Q: What does DFT-r2SCAN give for SrCa2Ga2Si2 (Immm)?
A: The formation energy is -0.61 eV per atom.

Q: What does LAK give for Pb5S2SeTe2 (I4mm, no. 107)?
A: The formation energy is -0.61 eV per atom.

Task: estimate the DFT-r2SCAN result for FeRhIrAl (F-43m, no. 216).
Answer: formation energy -0.68 eV per atom

Task: estimate the DFT-r2SCAN result for Ta3PdAl2C (Fd-3m, no. 227).
Answer: formation energy -0.70 eV per atom

Task: estimate the DFT (LDA) result for Nb3CrC4 (Pm-3m, no. 221).
Answer: formation energy -0.36 eV per atom

Q: What does DFT (LDA) give for CaB2C2 (I4/mcm, no. 140)?
A: The formation energy is -0.39 eV per atom.

Task: estimate the revPBE+D3 result for CsLu7Se11 (Cmce, no. 64).
Answer: formation energy -1.81 eV per atom

Task: estimate the MACE-MPA-0 (machine-learned potential) result for Ti2TlN (R3m).
Answer: formation energy -0.96 eV per atom

Q: What does DFT-r2SCAN give for BaTh(PO4)2 (C2/c, no. 15)?
A: The formation energy is -3.22 eV per atom.

Task: estimate the r2SCAN+rVV10 result for C15H8BrNS2 (P-1, no. 2).
Answer: formation energy 0.07 eV per atom

Task: estimate the DFT-r2SCAN result for Mg3Sn (P63/mmc).
Answer: formation energy -0.11 eV per atom

Task: estimate the rev-vdW-DF2 result for AsS2 (P-3m1).
Answer: formation energy -0.09 eV per atom

Task: estimate the r2SCAN+U result for Rb2Pu3AsO12 (P-1, no. 2).
Answer: formation energy -2.35 eV per atom

Q: What does DFT-PBEsol give for InBiTeSe (P3m1) (3 + 3 superlattice)?
A: The formation energy is -0.30 eV per atom.

Task: estimate the DFT-r2SCAN result for LaAg3Zn2 (P6/mmm, no. 191).
Answer: formation energy -0.23 eV per atom

Q: What does DFT-r2SCAN give for Mg8Pt (I4/mmm, no. 139)?
A: The formation energy is -0.21 eV per atom.